Compound & Symmetry & Theory & net magnetic moment μ [Bohr magnetons per atom] \\
\hline
Co$_5$AlIn$_2$ & I4/mmm, tetragonal & WC & 0.63 \\
K$_2$LiEuCl$_6$ & Fm$\bar{3}$m, cubic & r²SCAN+rVV10 & 0.60 \\